{"compound": "CaMnO3", "space_group": "Pnma", "method": "r2SCAN+U", "field gradient Vzz (Ca) [×10²¹ V/m²]": -2.11, "field gradient's asymmetry (Ca)": 0.81, "quadrupole coupling size (Ca) [MHz]": 2.08, "highest NQR line (Ca) [MHz]": 0.416, "field gradient Vzz (Mn) [×10²¹ V/m²]": -0.35, "field gradient's asymmetry (Mn)": 0.55}
{"compound": "tetragonal ZrVP", "space_group": "P4/nmm, No. 129", "method": "r2SCAN", "field gradient Vzz (Zr) [×10²¹ V/m²]": -4.33, "field gradient's asymmetry (Zr)": 0.00, "quadrupole coupling size (Zr) [MHz]": 18.4, "highest NQR line (Zr) [MHz]": 5.53, "field gradient Vzz (V) [×10²¹ V/m²]": 1.89, "field gradient's asymmetry (V)": 0.00}
{"compound": "monoclinic Rb₂Co₂NpS₄", "space_group": "C2/m, No. 12", "method": "r2SCAN", "field gradient Vzz (Rb) [×10²¹ V/m²]": -3.71, "field gradient's asymmetry (Rb)": 0.16, "quadrupole coupling size (Rb) [MHz]": 12.0, "highest NQR line (Rb) [MHz]": 6.02, "field gradient Vzz (Co) [×10²¹ V/m²]": -5.42, "field gradient's asymmetry (Co)": 0.04}
{"compound": "monoclinic SrMg₃In", "space_group": "P2₁/m, No. 11", "method": "r2SCAN", "field gradient Vzz (Sr) [×10²¹ V/m²]": 3.33, "field gradient's asymmetry (Sr)": 0.11, "quadrupole coupling size (Sr) [MHz]": 24.6, "highest NQR line (Sr) [MHz]": 4.09, "field gradient Vzz (In) [×10²¹ V/m²]": -4.54, "field gradient's asymmetry (In)": 0.79}
{"compound": "trigonal Sc₂Pt₃Sn", "space_group": "P3̄m1, No. 164", "method": "r2SCAN", "field gradient Vzz (Sn) [×10²¹ V/m²]": -0.63, "field gradient's asymmetry (Sn)": 0.00}
{"compound": "tetragonal BaPd₂SnSb", "space_group": "P4/nmm, No. 129", "method": "r2SCAN", "field gradient Vzz (Ba) [×10²¹ V/m²]": 2.26, "field gradient's asymmetry (Ba)": 0.00, "quadrupole coupling size (Ba) [MHz]": 12.9, "highest NQR line (Ba) [MHz]": 6.46, "field gradient Vzz (Sn) [×10²¹ V/m²]": -13.4, "field gradient's asymmetry (Sn)": 0.00}
{"compound": "monoclinic Ti₄GeAs₇", "space_group": "Pm, No. 6", "method": "r2SCAN", "field gradient Vzz (Ge) [×10²¹ V/m²]": -16.5, "field gradient's asymmetry (Ge)": 0.02, "quadrupole coupling size (Ge) [MHz]": 78.1, "highest NQR line (Ge) [MHz]": 13.0}
{"compound": "monoclinic Sc₈Ag₂Al", "space_group": "C2/m, No. 12", "method": "r2SCAN", "field gradient Vzz (Ag) [×10²¹ V/m²]": 1.50, "field gradient's asymmetry (Ag)": 0.22, "field gradient Vzz (Al) [×10²¹ V/m²]": -0.89, "field gradient's asymmetry (Al)": 0.14, "quadrupole coupling size (Al) [MHz]": 3.16, "highest NQR line (Al) [MHz]": 0.945}
{"compound": "orthorhombic ZrRhGa₂", "space_group": "Cmcm, No. 63", "method": "r2SCAN", "field gradient Vzz (Ga) [×10²¹ V/m²]": 4.38, "field gradient's asymmetry (Ga)": 0.24, "quadrupole coupling size (Ga) [MHz]": 18.1, "highest NQR line (Ga) [MHz]": 9.14}
{"compound": "C22H22Cl2S2", "space_group": "P-1", "method": "r2SCAN+rVV10", "field gradient Vzz (S) [×10²¹ V/m²]": 16.8, "field gradient's asymmetry (S)": 0.77, "quadrupole coupling size (S) [MHz]": 28.2, "highest NQR line (S) [MHz]": 15.4, "field gradient Vzz (Cl) [×10²¹ V/m²]": 35.1, "field gradient's asymmetry (Cl)": 0.13}
{"compound": "tetragonal NiPd₂Pt₂", "space_group": "I4/mmm, No. 139", "method": "r2SCAN", "field gradient Vzz (Ni) [×10²¹ V/m²]": 1.51, "field gradient's asymmetry (Ni)": 0.00, "quadrupole coupling size (Ni) [MHz]": 5.93, "highest NQR line (Ni) [MHz]": 2.96, "field gradient Vzz (Pd) [×10²¹ V/m²]": -0.99, "field gradient's asymmetry (Pd)": 0.00}
{"compound": "monoclinic C₃H₄BrCdN₃S", "space_group": "P2₁/c, No. 14", "method": "r2SCAN+rVV10", "field gradient Vzz (Cd) [×10²¹ V/m²]": 10.0, "field gradient's asymmetry (Cd)": 0.88, "field gradient Vzz (S) [×10²¹ V/m²]": 21.0, "field gradient's asymmetry (S)": 0.39, "quadrupole coupling size (S) [MHz]": 35.2, "highest NQR line (S) [MHz]": 18.0}
{"compound": "tetragonal BaMgPdSn₂", "space_group": "I4̄m2, No. 119", "method": "r2SCAN", "field gradient Vzz (Sn) [×10²¹ V/m²]": -12.7, "field gradient's asymmetry (Sn)": 0.74}
{"compound": "tetragonal Ca₂Rh₅InAs₂", "space_group": "P4/mbm, No. 127", "method": "r2SCAN", "field gradient Vzz (Ca) [×10²¹ V/m²]": -1.40, "field gradient's asymmetry (Ca)": 0.57, "quadrupole coupling size (Ca) [MHz]": 1.38, "highest NQR line (Ca) [MHz]": 0.286, "field gradient Vzz (In) [×10²¹ V/m²]": 1.78, "field gradient's asymmetry (In)": 0.00}
{"compound": "triclinic Ca₂Ag₅F₁₂", "space_group": "P1̄, No. 2", "method": "r2SCAN", "field gradient Vzz (Ca) [×10²¹ V/m²]": 1.91, "field gradient's asymmetry (Ca)": 0.92, "quadrupole coupling size (Ca) [MHz]": 1.89, "highest NQR line (Ca) [MHz]": 0.368}
{"compound": "monoclinic C₁₅H₁₄INO", "space_group": "P2₁, No. 4", "method": "r2SCAN+rVV10", "field gradient Vzz (O) [×10²¹ V/m²]": 17.5, "field gradient's asymmetry (O)": 0.73, "quadrupole coupling size (O) [MHz]": 10.8, "highest NQR line (O) [MHz]": 3.00, "field gradient Vzz (N) [×10²¹ V/m²]": -8.42, "field gradient's asymmetry (N)": 0.05}
{"compound": "cubic Zr₃Ga", "space_group": "Pm3̄m, No. 221", "method": "r2SCAN", "field gradient Vzz (Zr) [×10²¹ V/m²]": -0.66, "field gradient's asymmetry (Zr)": 0.00, "quadrupole coupling size (Zr) [MHz]": 2.79, "highest NQR line (Zr) [MHz]": 0.837, "field gradient Vzz (Ga) [×10²¹ V/m²]": 0.00}
{"compound": "rhombohedral Mg₅Ag₅Zn₂", "space_group": "R3̄m, No. 166", "method": "r2SCAN", "field gradient Vzz (Zn) [×10²¹ V/m²]": -2.22, "field gradient's asymmetry (Zn)": 0.00, "quadrupole coupling size (Zn) [MHz]": 6.56, "highest NQR line (Zn) [MHz]": 1.97}
{"compound": "MgRh4Se8", "space_group": "F-43m", "method": "r2SCAN", "field gradient Vzz (Mg) [×10²¹ V/m²]": 0.00, "field gradient Vzz (Rh) [×10²¹ V/m²]": -2.53, "field gradient's asymmetry (Rh)": 0.00}
{"compound": "tetragonal Ra₂MnSi₂O₇", "space_group": "P4̄2₁m, No. 113", "method": "r2SCAN+U", "field gradient Vzz (Ra) [×10²¹ V/m²]": 17.8, "field gradient's asymmetry (Ra)": 0.66, "field gradient Vzz (Mn) [×10²¹ V/m²]": 6.82, "field gradient's asymmetry (Mn)": 0.00, "quadrupole coupling size (Mn) [MHz]": 54.4, "highest NQR line (Mn) [MHz]": 16.3}
{"compound": "orthorhombic YPd₄Ge", "space_group": "Pmma, No. 51", "method": "r2SCAN", "field gradient Vzz (Y) [×10²¹ V/m²]": 2.93, "field gradient's asymmetry (Y)": 0.13, "field gradient Vzz (Ge) [×10²¹ V/m²]": -2.78, "field gradient's asymmetry (Ge)": 0.20, "quadrupole coupling size (Ge) [MHz]": 13.2, "highest NQR line (Ge) [MHz]": 2.19}
{"compound": "LiCoAs", "space_group": "P4/nmm", "method": "r2SCAN", "field gradient Vzz (Li) [×10²¹ V/m²]": -0.06, "field gradient's asymmetry (Li)": 0.07, "quadrupole coupling size (Li) [MHz]": 0.062, "highest NQR line (Li) [MHz]": 0.031, "field gradient Vzz (Co) [×10²¹ V/m²]": 0.99, "field gradient's asymmetry (Co)": 0.64}
{"compound": "cubic CaIn₇", "space_group": "Fm3̄m, No. 225", "method": "r2SCAN", "field gradient Vzz (Ca) [×10²¹ V/m²]": 0.00}
{"compound": "rhombohedral Ra₂AsBr", "space_group": "R3̄m, No. 166", "method": "r2SCAN+rVV10", "field gradient Vzz (Ra) [×10²¹ V/m²]": 11.4, "field gradient's asymmetry (Ra)": 0.00, "field gradient Vzz (As) [×10²¹ V/m²]": 2.70, "field gradient's asymmetry (As)": 0.00, "quadrupole coupling size (As) [MHz]": 20.3, "highest NQR line (As) [MHz]": 10.2}
{"compound": "tetragonal CoNiPd₂", "space_group": "P4/mmm, No. 123", "method": "r2SCAN", "field gradient Vzz (Co) [×10²¹ V/m²]": -4.50, "field gradient's asymmetry (Co)": 0.00, "quadrupole coupling size (Co) [MHz]": 45.7, "highest NQR line (Co) [MHz]": 9.79, "field gradient Vzz (Ni) [×10²¹ V/m²]": -0.18, "field gradient's asymmetry (Ni)": 0.00}
{"compound": "orthorhombic SrCo₂Sn₈", "space_group": "Cccm, No. 66", "method": "r2SCAN", "field gradient Vzz (Sr) [×10²¹ V/m²]": 3.49, "field gradient's asymmetry (Sr)": 0.18, "quadrupole coupling size (Sr) [MHz]": 25.8, "highest NQR line (Sr) [MHz]": 4.28, "field gradient Vzz (Co) [×10²¹ V/m²]": 1.92, "field gradient's asymmetry (Co)": 0.29}
{"compound": "BaAg3Sn", "space_group": "Imma", "method": "r2SCAN", "field gradient Vzz (Ba) [×10²¹ V/m²]": 5.32, "field gradient's asymmetry (Ba)": 0.37, "quadrupole coupling size (Ba) [MHz]": 30.4, "highest NQR line (Ba) [MHz]": 15.5, "field gradient Vzz (Sn) [×10²¹ V/m²]": 7.01, "field gradient's asymmetry (Sn)": 0.98}
{"compound": "orthorhombic ScPd₂Si", "space_group": "Pnma, No. 62", "method": "r2SCAN", "field gradient Vzz (Sc) [×10²¹ V/m²]": 1.70, "field gradient's asymmetry (Sc)": 0.91, "quadrupole coupling size (Sc) [MHz]": 9.04, "highest NQR line (Sc) [MHz]": 1.77, "field gradient Vzz (Pd) [×10²¹ V/m²]": -4.35, "field gradient's asymmetry (Pd)": 0.83}
{"compound": "monoclinic Y₂Ir₂Si", "space_group": "C2/c, No. 15", "method": "r2SCAN", "field gradient Vzz (Y) [×10²¹ V/m²]": 9.21, "field gradient's asymmetry (Y)": 0.90, "field gradient Vzz (Si) [×10²¹ V/m²]": -2.77, "field gradient's asymmetry (Si)": 0.23}
{"compound": "orthorhombic RbK₂AgBr₅", "space_group": "Cmc2₁, No. 36", "method": "r2SCAN+rVV10", "field gradient Vzz (Rb) [×10²¹ V/m²]": -2.49, "field gradient's asymmetry (Rb)": 0.54, "quadrupole coupling size (Rb) [MHz]": 8.04, "highest NQR line (Rb) [MHz]": 4.21, "field gradient Vzz (Ag) [×10²¹ V/m²]": 10.5, "field gradient's asymmetry (Ag)": 0.39}
{"compound": "orthorhombic Y₂AlSi", "space_group": "Pmc2₁, No. 26", "method": "r2SCAN", "field gradient Vzz (Si) [×10²¹ V/m²]": -0.87}
{"compound": "monoclinic K₂Rh₂SnO₆", "space_group": "C2/m, No. 12", "method": "r2SCAN", "field gradient Vzz (Sn) [×10²¹ V/m²]": 10.7, "field gradient's asymmetry (Sn)": 0.02}